Computed values

At the r2SCAN+rVV10 level, amorphous B9N22Si69 (ρ = 2.233 g/cm³) (remark: a learned potential made the glass) shows a Young modulus of 126.029 GPa, a ⟨CN⟩ of 3.650, an average distance between bonded atoms of 2.114 Å, a per-atom formation energy of -0.156 eV/atom and a hydrostatic pressure of -3.740 GPa.